Simulation summary

compound & symmetry & functional & formation energy [eV/atom] \\
\hline
cubic HfNbCo$_{2}$ & #225 & DFT-r2SCAN & -0.24 \\
LiAs3O4Cl2 & P1 & r2SCAN+rVV10 & -1.38 \\
orthorhombic Hf$_{2}$NbCN$_{2}$ & #44 & DFT-PBEsol & -1.50 \\
KCO3 & C2 & DFT-r2SCAN & -1.53 \\
orthorhombic BaPdTlBi & #63 & r2SCAN+rVV10 & -0.64 \\
triclinic Mn$_{5}$Ti$_{3}$O$_{12}$ & #1 & r2SCAN+U & -2.62 \\
trigonal IrInSn$_{3}$ & #152 & DFT-PBE & -0.17 \\
Ba2RuNbO6 & P4/mmm & DFT-PBE & -2.42 \\
tetragonal V$_{5}$RuGa$_{2}$ & #115 & DFT-PBEsol & -0.34 \\
orthorhombic Th$_{3}$CSb & #63 & DFT-r2SCAN & -0.65 \\
hexagonal CsCuCl$_{2}$ & #187 & DFT-PBE & -1.25 \\
monoclinic NaTlCO$_{3}$ & #12 & r2SCAN+rVV10 & -1.56 \\
KUO3F & I4mm & r2SCAN+rVV10 & -3.09 \\
hexagonal Mn$_{2}$Cu$_{3}$Ge$_{3}$ & #193 & DFT-r2SCAN & 0.04 \\
tetragonal ScRh$_{2}$Sb & #139 & DFT-r2SCAN & -0.86 \\
orthorhombic TlAuSe & #63 & DFT-HSE06 & -0.29 \\